DFT results

| Crystal | Symmetry | Theory | Result |
|---|---|---|---|
| BaNiIrGa | R3m | r2SCAN | cell volume (hexagonal axes) 267.1 Å³; number of atoms in the cell 12 |
| orthorhombic Ti4Si3Pt | Cmmm, orthorhombic | PET-MAD-S 1.6 (machine-learned potential) | unit cell volume (16 atoms) 231.1 Å³; volume per atom 14.44 Å³ |
| triclinic GaHg2CuSe3S | P1, triclinic | PET-OMAD-S (machine-learned potential) | unit cell volume (Z = 1) 191.5 Å³ |
| tetragonal TiZrPb2O6 | I4/m, tetragonal | PBEsol | unit cell volume (20 atoms) 259.0 Å³ |
| hexagonal Nb5Si3 | P6_3/mcm, hexagonal | LDA | volume of the conventional unit cell (Z = 2) 251.1 Å³; volume per atom 15.69 Å³ |
| beta-Cs2SO4 | - | revPBE+D3 | cell volume (28 atoms) 597.2 Å³ |
| Y3Zn2In | P4/mmm | PBEsol | volume of the unit cell (6 atoms) 138.1 Å³; volume per atom 23.02 Å³ |
| NbO2Cl | P21/m | optB86b-vdW | cell volume (8 atoms) 128.2 Å³; volume per atom 16.03 Å³ |
| monoclinic TiFeBa3N4 | P2/c, monoclinic | r2SCAN | cell volume 685.4 Å³; number of formula units Z 4 |
| Ni8AgIn3 | P-6m2 | PBEsol | volume of the conventional unit cell 158.9 Å³; number of atoms in the cell 12 |
| rhombohedral Sc2SbTe | R-3m, rhombohedral | r2SCAN | unit cell volume (hexagonal axes) 306.8 Å³; number of formula units Z 3; volume per atom 25.57 Å³ |
| cubic InCuBa2 | Fm-3m, cubic | LDA | volume of the conventional unit cell 506.4 Å³; number of formula units Z 4; volume per atom 31.65 Å³ |
| tetragonal GeRu2O6 | P4_2/mnm, tetragonal | r2SCAN | volume of the conventional unit cell 183.1 Å³; number of atoms in the cell 18 |
| cubic IrMoTaMn | F-43m, cubic | rVV10 | cell volume 249.4 Å³; number of formula units Z 4 |
| rhombohedral GdNa3Cl6 | R-3, rhombohedral | r2SCAN+rVV10 | unit cell volume (hexagonal axes) 786.3 Å³; number of atoms in the cell 30; volume per atom 26.21 Å³ |
| orthorhombic ordered SnS0.75Se0.25 | Pmmm, orthorhombic | PET-OMat-S (machine-learned potential) | unit cell volume 205.5 Å³; number of atoms in the cell 8 |
| orthorhombic Al2TiMg5 | C222, orthorhombic | PBEsol | volume of the unit cell 312.1 Å³; number of atoms in the cell 16 |
| CoSn | P21/c | PBEsol | unit cell volume (Z = 4) 121.3 Å³ |
| rutile MnF2 | P42/mnm | r2SCAN | unit cell volume (6 atoms) 77.87 Å³ |
| monoclinic Zn2Ni2Mn | C2/m, monoclinic | r2SCAN | unit cell volume (10 atoms) 121.4 Å³ |
| monoclinic ordered Ge0.5Sn0.5O2 | P2_1/c, monoclinic | r2SCAN | conventional cell volume (12 atoms) 127.6 Å³ |
| rhombohedral Co3Ge2S2 | R-3m, rhombohedral | MACE-MPA-0 (machine-learned potential) | unit cell volume (hexagonal axes) 296.5 Å³; number of atoms in the cell 21; volume per atom 14.12 Å³ |
| hexagonal Pd5La | P6/mmm, hexagonal | PET-MAD-S 1.6 (machine-learned potential) | unit cell volume (6 atoms) 110.9 Å³; volume per atom 18.48 Å³ |
| cubic Al4TaSc | F-43m, cubic | PBEsol | volume of the unit cell (24 atoms) 393.5 Å³ |
| In2SeS | P-6m2 | PBE+D3(BJ) | volume of the unit cell 223.3 Å³; number of formula units Z 2; volume per atom 27.91 Å³ |
| orthorhombic Al2Ga2Sr | Imm2, orthorhombic | MACE-MPA-0 (machine-learned potential) | cell volume V 217.5 Å³; number of formula units Z 2 |
| tetragonal SnZnSb2 | I-42d, tetragonal | PET-OMat-S (machine-learned potential) | unit-cell volume (16 atoms) 525.1 Å³; volume per atom 32.82 Å³ |
| TlInF2 | P4mm | r2SCAN+rVV10 | unit cell volume (Z = 1) 80.72 Å³ |
| ScAlGe | P4/nmm | PBEsol | volume of the conventional unit cell 105.9 Å³; number of formula units Z 2; volume per atom 17.65 Å³ |
| monoclinic CuScO2 | C2/m, monoclinic | LDA | volume of the conventional unit cell (Z = 2) 97.77 Å³ |
| tetragonal BaSe3 | P-42_1m, tetragonal | PET-OMat-S (machine-learned potential) | unit cell volume 237.9 Å³; number of atoms in the cell 8 |
| tetragonal IrNb | P4/mmm, tetragonal | SevenNet-l3i5 (machine-learned potential) | unit cell volume 32.42 Å³; number of formula units Z 1; volume per atom 16.21 Å³ |